Computed values

At the r2SCAN+rVV10 level, Cu3AlS4 in Pmn21 shows a unit cell volume of 283.2 Å³, a number of formula units Z of 2 and a volume per atom of 17.70 Å³. At the r²SCAN level, TaPt in P4/mmm shows a unit cell volume of 32.24 Å³, a number of atoms in the cell of 2 and a volume per atom of 16.12 Å³.